Calculated properties

Q: What does r2SCAN give for cerium rhodium silicide (CeRhSi<sub>3</sub>) [I4mm, No. 107]?
A: The energy above the convex hull is 0.0 meV/atom, the E<sub>coh</sub> is 5.54 eV/atom, the D(E<sub>F</sub>) is 0.41 per eV per atom, the bare Sommerfeld coefficient is 4.80 mJ/(mol K²) and the mass density is 6.22 g/cm^3.
When it is measured, the Sommerfeld coefficient is 110 mJ/(mol K²) (BaNiSn3 type, normal state).

Task: estimate the r2SCAN result for intermetallic Pd<sub>12</sub>Au<sub>3</sub>Bi [P4/mmm, No. 123].
Answer: energy above the convex hull 13 meV/atom, E<sub>coh</sub> 3.97 eV/atom, D(E<sub>F</sub>) 1.00 per eV per atom, bare Sommerfeld coefficient 37.6 mJ/(mol K²), mass density 13.52 g/cm^3 and formation energy E<sub>f</sub> calculated with spin–orbit coupling (SOC) -0.097 eV/atom

Q: What does r2SCAN give for intermetallic Ba<sub>8</sub>SrAg<sub>2</sub> [C2/m, No. 12]?
A: The energy above the convex hull is 67 meV/atom, the E<sub>coh</sub> is 2.21 eV/atom, the D(E<sub>F</sub>) is 1.01 per eV per atom, the bare Sommerfeld coefficient is 26.2 mJ/(mol K²) and the mass density is 3.77 g/cm^3.

Q: What does PBEsol+DMFT give for intermetallic ScCo<sub>2</sub>Zr [Fm-3m, No. 225]?
A: The electronic specific heat coefficient is 14.772 mJ/(mol K²).

Task: estimate the r2SCAN result for Sc2Fe3Si [Amm2].
Answer: energy above the convex hull 85 meV/atom, E<sub>coh</sub> 4.80 eV/atom, D(E<sub>F</sub>) 0.61 per eV per atom, bare Sommerfeld coefficient 8.70 mJ/(mol K²) and mass density 5.37 g/cm^3

Q: What does r2SCAN give for AgCuHgSiSe<sub>4</sub> [I-4, No. 82]?
A: The lattice vibrational entropy at 50 K is 67.2 J/(mol K), the lattice vibrational entropy at 100 K is 144.8 J/(mol K), the lattice vibrational entropy at 200 K is 255.2 J/(mol K), the lattice vibrational entropy at 298 K is 328.0 J/(mol K), the lattice vibrational entropy at 600 K is 462.4 J/(mol K) and the lattice vibrational entropy at 1000 K is 564.0 J/(mol K).

Q: What does r2SCAN give for BaNi2N4 [Cmmm]?
A: The energy above the convex hull is 25 meV/atom, the E<sub>coh</sub> is 4.63 eV/atom, the D(E<sub>F</sub>) is 0.19 per eV per atom, the bare Sommerfeld coefficient is 3.22 mJ/(mol K²) and the mass density is 4.95 g/cm^3.

Task: estimate the PBEsol+DMFT result for intermetallic Ti<sub>2</sub>V<sub>3</sub>Rh [R-3m, No. 166].
Answer: electronic specific heat coefficient 9.822 mJ/(mol K²)

Q: What does r2SCAN+rVV10 give for InSiTe [R-3m]?
A: The heat capacity C<sub>v</sub> at 50 K is 27.3 J/(mol K), the heat capacity C<sub>v</sub> at 100 K is 47.1 J/(mol K), the heat capacity C<sub>v</sub> at 200 K is 63.9 J/(mol K), the heat capacity C<sub>v</sub> at 298 K is 69.3 J/(mol K), the heat capacity C<sub>v</sub> at 600 K is 73.2 J/(mol K) and the heat capacity C<sub>v</sub> at 1000 K is 74.4 J/(mol K).

Q: What does r2SCAN give for titanium vanadium boride (TiVB<sub>4</sub>) [P6/mmm, No. 191]?
A: The energy above the convex hull is 4 meV/atom, the E<sub>coh</sub> is 6.63 eV/atom, the D(E<sub>F</sub>) is 0.31 per eV per atom, the bare Sommerfeld coefficient is 4.38 mJ/(mol K²) and the mass density is 4.84 g/cm^3.

Task: estimate the r2SCAN result for Pd8Al17Si4 [I41/a].
Answer: energy above the convex hull 107 meV/atom, E<sub>coh</sub> 4.33 eV/atom, D(E<sub>F</sub>) 0.27 per eV per atom, bare Sommerfeld coefficient 18.3 mJ/(mol K²) and mass density 5.32 g/cm^3

Task: estimate the r2SCAN+rVV10 result for a-Si<sub>0.78</sub>B<sub>0.13</sub>Al<sub>0.09</sub>O<sub>1.62</sub>N<sub>0.18</sub> (remark: a learned potential made the glass).
Answer: phonon entropy S<sub>ph</sub> (T = 300 K) 1.62 k_B per atom and vibrational zero-point energy 107 meV/atom

Task: estimate the r2SCAN result for intermetallic BaZnGa<sub>2</sub> [R-3m, No. 166].
Answer: energy above the convex hull 96 meV/atom, E<sub>coh</sub> 2.67 eV/atom, D(E<sub>F</sub>) 0.46 per eV per atom, bare Sommerfeld coefficient 4.32 mJ/(mol K²) and mass density 5.64 g/cm^3

Task: estimate the PBEsol+DMFT result for cobalt rhodium arsenide (CoRhAs<sub>2</sub>) [Pmn2<sub>1</sub>, No. 31].
Answer: electronic specific heat coefficient 6.824 mJ/(mol K²)

Task: estimate the r2SCAN+rVV10 result for a-SiO<sub>2</sub>-MgO (molar ratio 68:32) (remark: a learned potential made the glass).
Answer: phonon entropy S<sub>ph</sub> (T = 300 K) 1.78 k_B per atom and vibrational zero-point energy 96.6 meV/atom

Q: What does r2SCAN give for CaLa<sub>2</sub>S<sub>2</sub>F<sub>4</sub> [I4/mmm, No. 139]?
A: The heat capacity C<sub>v</sub> at 50 K is 38.7 J/(mol K), the heat capacity C<sub>v</sub> at 100 K is 112.5 J/(mol K), the heat capacity C<sub>v</sub> at 200 K is 182.7 J/(mol K), the heat capacity C<sub>v</sub> at 298 K is 203.4 J/(mol K), the heat capacity C<sub>v</sub> at 600 K is 218.7 J/(mol K) and the heat capacity C<sub>v</sub> at 1000 K is 222.3 J/(mol K).